Simulation summary

- MgZn3Te4 (R3m): PET-MAD-S 1.6 (machine-learned potential) unit-cell volume (hexagonal axes) 713.5 Å³, number of formula units Z 3
- ScZr5 (Cm): DFT-HSE06 volume of the conventional unit cell 283.1 Å³, number of formula units Z 2
- CuInTe2 (I-42d): DFT-r2SCAN conventional cell volume 485.0 Å³, number of atoms in the cell 16, volume per atom 30.31 Å³
- orthorhombic In3Ga3NAs5 (No. 25): PET-OMAD-S (machine-learned potential) unit cell volume 276.2 Å³, number of atoms in the cell 12
- Hg3ZnSeTe3 (Pmm2): DFT-r2SCAN unit cell volume 257.3 Å³, number of formula units Z 1
- tetragonal SrSiAs2 (No. 122): r2SCANh unit cell volume (Z = 4) 405.9 Å³
- Ti2Ni2Pd (C2/m): DFT-r2SCAN (remark: doubtful: it relaxed to a cell whose proportions differ from the given one's by over 8%) unit cell volume (Z = 2) 135.2 Å³
- hexagonal PbY3N2 (No. 194): DFT-r2SCAN unit cell volume (12 atoms) 227.4 Å³
- Cs2MgBrClI2 (Immm): r2SCAN+D4 unit cell volume (Z = 2) 538.0 Å³, volume per atom 38.43 Å³
- cubic Hf4Ir4Co4ZnIn3 (No. 215): DFT-PBEsol cell volume 247.0 Å³, number of formula units Z 1
- rhombohedral Al3V8(BO3)11 (No. 155): DFT-r2SCAN volume of the unit cell (hexagonal axes, Z = 3) 1437 Å³, volume per atom 8.710 Å³
- orthorhombic Mg2Pt5Ge (No. 55): DFT-r2SCAN unit cell volume (Z = 2) 240.3 Å³
- tetragonal AuBi2 (No. 139): optB86b-vdW cell volume V (6 atoms) 156.4 Å³
- Sc3HfAl2Rh6 (Immm): DFT-PBEsol volume of the unit cell (Z = 2) 366.6 Å³, volume per atom 15.27 Å³
- tetragonal Li2ZnSiTe4 (No. 121): DFT-r2SCAN volume of the unit cell (Z = 2) 462.8 Å³, volume per atom 28.92 Å³
- trigonal In6N3PAs2 (No. 156): PET-OMAD-S (machine-learned potential) cell volume 501.5 Å³, number of formula units Z 2